Computed values

Formula; Symmetry; Method; Remark; Result
orthorhombic GeS; Pnma; r2SCANh; -; "cell volume V 177.4 Å³; number of formula units Z 4"
gallium(II) sulfide (GaS); P6₃mc; r2SCAN+rVV10; -; "cell volume V (Z = 8) 345.0 Å³; volume per atom 21.56 Å³"
K₃HgCd₂Sb₃; P6̄2m; HSEsol; -; "cell volume V 309.9 Å³; number of atoms in the cell 9"
CuCd₄O₅; C2/m; r2SCAN+U; -; "cell volume V 248.6 Å³; number of atoms in the cell 20"
Ba3Mo4Ru2P6; I4/mmm; DFT (PBE); -; "cell volume V 622.8 Å³; number of atoms in the cell 30"
SrVN₂; P2₁/c; DFT (PBEsol); -; cell volume V (Z = 4) 232.2 Å³
SmRh2; Fd-3m; r2SCAN meta-GGA; -; "cell volume V 431.5 Å³; number of atoms in the cell 24; volume per atom 17.98 Å³"
GeSnSeTe; P6̄m2; rev-vdW-DF2; -; "cell volume V (8 atoms) 271.5 Å³; volume per atom 33.94 Å³"
MoP; P63/mmc; DFT (PBEsol); -; cell volume V (4 atoms) 56.62 Å³
indium triphosphide (InP₃); R3̄m; r2SCAN meta-GGA; -; cell volume V (hexagonal axes, Z = 6) 489.3 Å³
Au₆AlSi; Fm3̄m; r2SCAN meta-GGA; -; "cell volume V 543.0 Å³; number of atoms in the cell 32; volume per atom 16.97 Å³"
Sr₂GaSe₄; P2₁/c; r2SCAN meta-GGA; -; "cell volume V 1562 Å³; number of atoms in the cell 56"
LuHfSbO6; P312; r2SCAN+D3(BJ); -; "cell volume V 114.7 Å³; number of atoms in the cell 9"
SnPt₂MoTe₈; P2/m; r2SCAN+rVV10; -; "cell volume V 325.6 Å³; number of atoms in the cell 12"
TaGeSi; Cmmm; rev-vdW-DF2; -; cell volume V (Z = 4) 188.2 Å³
SrAg₂GeS₄; I222; r2SCAN meta-GGA; -; "cell volume V 362.4 Å³; number of atoms in the cell 16; volume per atom 22.65 Å³"
Ba₆PSe₂Br₃; C2/m; r2SCAN+rVV10; -; "cell volume V (Z = 2) 858.0 Å³; volume per atom 35.75 Å³"
thallium(III) arsenate (TlAsO₄); Cmcm; r2SCAN meta-GGA; -; "cell volume V 338.4 Å³; number of atoms in the cell 24; volume per atom 14.10 Å³"
BiO(IO3); Pca21; HSE06 hybrid DFT; -; "cell volume V 366.0 Å³; number of formula units Z 4"
InAlSb2; Cm; MACE-MPA-0 (machine-learned potential); -; "cell volume V 211.1 Å³; number of formula units Z 2"
Na₂In₂Se₃Te; C2; r2SCAN+D3(BJ)-ATM; -; "cell volume V 501.3 Å³; number of atoms in the cell 16"
La2ZnO3S; R3m; r2SCAN meta-GGA; -; "cell volume V (hexagonal axes) 376.3 Å³; number of formula units Z 3"
MgTi₂Au; F4̄3m; r2SCAN meta-GGA; -; "cell volume V 277.3 Å³; number of atoms in the cell 16; volume per atom 17.33 Å³"
CsMgScSe₂S; P2/m; r2SCAN+rVV10; -; cell volume V (12 atoms) 298.8 Å³
C₈H₆N₂O₂Te₄; P1̄; r2SCAN+D3(BJ); -; cell volume V (22 atoms) 321.4 Å³
La₂ZrS₅; Pnma; DFT (PBEsol); -; "cell volume V 675.2 Å³; number of formula units Z 4; volume per atom 21.10 Å³"
Rb₃LaCl₆; R3̄; DFT-LDA; -; "cell volume V (hexagonal axes, 30 atoms) 1036 Å³; volume per atom 34.52 Å³"
RbInS₂; C2/c; revTPSS; -; "cell volume V 1951 Å³; number of formula units Z 16"
BeCu₂I₄; I4̄2m; DFT-LDA; -; "cell volume V (Z = 2) 382.1 Å³; volume per atom 27.29 Å³"
Mn₅Pt; Cmmm; DFT (PBEsol); doubtful; cell volume V (Z = 2) 141.2 Å³
W6IrRh; Pm-3; r2SCAN meta-GGA; -; "cell volume V (8 atoms) 123.8 Å³; volume per atom 15.48 Å³"
Ta₂Nb₃VC₆; P3m1; MACE-MPA-0 (machine-learned potential); -; cell volume V (12 atoms) 131.6 Å³